When SrCu3O4 [Pm-3n] is calculated with r²SCAN+U, the magnetic moment per formula unit is 0.00 μB.
When Ti5Co4Ag [P4/mmm] is calculated with MS0 (remark: doubtful), the total spin moment per formula unit is 4.76 μB.
We ran HSE06 on Cd2K2O3 [P21/c] and found that its total spin moment is 0.00 μB per formula unit.
When F2Pb [P-62m] is calculated with PBE, the magnetic moment is 0.00 μB/formula unit.
We ran HSE06 on BaHfNaO6Ta [F-43m] and found that its total magnetic moment is 0.00 μB per formula unit.
When FFeLiO4S [C2/c] is calculated with r²SCANh, the net magnetic moment is 0.00 μB per formula unit.
When Ge2La2Sn [P4/mbm] is calculated with r²SCAN, the total magnetic moment is 0.00 μB/formula unit.
We ran PBE on B3F13Li4 [R3] and found that its magnetic moment is 0.00 μB per formula unit.
We ran r²SCAN on Mg5SrY4 [P4/mmm] (remark: the magnetic order is undecided) and found that its magnetic moment is 0.29 μB per formula unit.
When Co5NiPt4 [Pmmm] is calculated with r²SCAN+rVV10, the magnetic moment is 12.38 μB/formula unit.
We ran r²SCAN on Cs3S4Sb [P-421c] and found that its net magnetic moment is 0.00 μB/formula unit.
We ran r²SCAN+rVV10 on CCr2F2 [P63mc] and found that its net magnetic moment is 0.00 μB/formula unit.
When S3SrU [Pnma] is calculated with r²SCAN, the total magnetic moment is 2.0 μB per formula unit.
When Ir2NiRh [Pmm2] is calculated with r²SCAN, the total magnetic moment is 0.00 μB/formula unit.
We ran PBE on MnPt [I41/amd] and found that its total magnetic moment is 0.00 μB per formula unit.
When CrMn2Ni [Fm-3m] is calculated with PBEsol (remark: doubtful; another spin order may be lower), the total spin moment per formula unit is 4.09 μB.
When Cl3O9P5 [R3] is calculated with r²SCAN+D4, the total magnetic moment is 0.00 μB/formula unit.
When NaCl-type CdS is calculated with HSE06, the total magnetic moment per formula unit is 0.00 μB.
When Tb2Pd2In [P4/mbm] is calculated with r²SCAN (remark: 4f moments left out), the net moment is 0.00 μB/formula unit.
When CrP8Ti [C2] is calculated with r²SCAN (remark: doubtful), the net moment per formula unit is 0.26 μB.
When defect pyrochlore KO3Ta is calculated with r²SCAN, the total moment μ_tot is 0.00 μB per formula unit.
When Cu2O3Si [C2/c] is calculated with r²SCAN, the net magnetic moment is 0.00 μB per formula unit.
When Co2TeO6 [P-31m] is calculated with r²SCAN+U, the magnetic moment is 0.00 μB/formula unit.
We ran r²SCAN+rVV10 on BiBr3 [P21/c] and found that its total magnetic moment per formula unit is 0.00 μB.
When AgAl2N4Pb4Zr8 [Pm] is calculated with PBEsol, the magnetic moment is 0.00 μB/formula unit.
When MnIrZn4 [Immm] is calculated with HSE12 (remark: not the ground state), the magnetic moment is 4.36 μB/formula unit.
We ran r²SCAN+U on CoF6Fr2 [Fm-3m] and found that its magnetic moment is 1.00 μB/formula unit.
We ran r²SCAN+rVV10 on Be3Cd4S8Zn [C2] and found that its magnetic moment is 0.00 μB/formula unit.
When As2MgSe6Zr [Pmc21] is calculated with r²SCAN+rVV10, the magnetic moment is 0.00 μB per formula unit.
We ran r²SCAN on Mg2CoSi2O7 [P-421m] and found that its total moment μ_tot is 0.00 μB per formula unit.
We ran r²SCAN on Cu2Ti [Cmcm] and found that its magnetic moment per formula unit is 0.00 μB.
We ran mTASK on CoNi2Cu [I4/mmm] (remark: another spin order may be lower) and found that its magnetic moment is 3.50 μB/formula unit.